DFT results

The (001) face of CaFe2O4-type BaLa$_2$O$_4$ (terminated by O over O and Ba, from the bulk band edges) was studied in HSE06 hybrid DFT, where its CBM depth below vacuum equals 0.91 eV.
TaNb2Te6 (C2/m) was studied in r²SCAN+rVV10, where its d$_{NN}$(Nb–Te) equals 2.75 Å and its d$_{NN}$(Ta–Te) equals 2.78 Å.
Within PET-OMAD-S (machine-learned potential), Al$_5$P$_2$As$_2$Bi (R3m) (-0.5% biaxial strain parallel to (0001)) is found to have a volume per atom of 23.1 Å³ per atom.
DyNiP (P6$_3$/mmc) was studied in r2SCAN meta-GGA, where its DOS at the Fermi level equals 0.46 per eV per atom.
C$_4$H$_9$Cl$_2$F$_3$O$_3$PSeSb (P2$_1$/c) was studied in r²SCAN+D3(BJ), where its average electron effective mass equals 2.26 mₑ.
gold(I) sulfide (Au$_2$S) (Pn$\bar{3}$m) (at a temperature of 300 K) was studied in r2SCAN meta-GGA, where its lattice component of thermal conductivity (κ$_l$) equals 2.2 W/(m·K), its k$_L$ (no isotope scattering) equals 2.2 W/(m·K), its lattice thermal conductivity at a crystallite size of 100 nm equals 2.1 W/(m·K), its phonon thermal diffusivity D$_{ph}$ equals 1.4 mm²/s, its constant-volume heat capacity equals 1.54 MJ/(m³ K) and its heat-capacity-weighted relative anharmonic linewidth (% of phonon frequency) equals 5.4.
the B1 KI (100)/orthorhombic SrCaSn (100) heterojunction was studied in r²SCAN+rVV10 with HSE06 band edges, where its VBM of KI relative to SrCaSn equals -3.28 eV and its CBM of KI relative to SrCaSn equals 0.807 eV.
An O-for-F substitution in La$_2$NBr$_2$F (Ibam) (Δμ at the growth limit of lowest defect ΔH$_f$) was studied in r²SCAN with HSE06 band edges (remark: further charges may be stable), where its E$_f$(q = 0, E$_F$ = E$_{VBM}$) equals 1.60 eV and its E$_f$(q = -1, E$_F$ = E$_{VBM}$) equals 2.40 eV.
Within r²SCAN+rVV10, Ca5PoSe4 (I4/m) is found to have a hull distance of 36 meV per atom, a cohesive energy of 4.59 eV/atom, a mass density of 4.38 g/cm3 and a ΔE$_f$ with SOC of -2.136 eV/atom.
B2 PrMg (110) on a γ-Sr$_2$GeSe$_4$ (100) substrate was studied in r²SCAN+rVV10, where its shortest film–substrate distance equals 2.53 Å and its dipole-induced potential shift at the interface equals 0.10 eV.
Within r2SCAN meta-GGA, HfPd$_5$Zn (P4/mmm) is found to have an Im ε$_{inter}$ at ħω = 0.5 eV of 30, an Im ε$_{inter}$ at ħω = 0.75 eV of 19, an Im ε$_{inter}$ at ħω = 1 eV of 13, an Im ε$_{inter}$ at ħω = 1.25 eV of 10, an Im ε$_{inter}$ at ħω = 1.5 eV of 11 and an Im ε$_{inter}$ at ħω = 2 eV of 16.
Within r2SCAN meta-GGA, BaCa$_2$Pt$_7$B$_2$ (R$\bar{3}$m) is found to have a Ba 5p orbital occupancy per atom of 5.9, an occupied Ba 5p band center relative to the Fermi level of -13.26 eV, a Pt 5d orbital occupancy per atom of 9.0, an occupied Pt 5d band center relative to the Fermi level of -3.57 eV, a B 2p orbital occupancy per atom of 2.6 and an occupied B 2p band center relative to the Fermi level of -5.13 eV.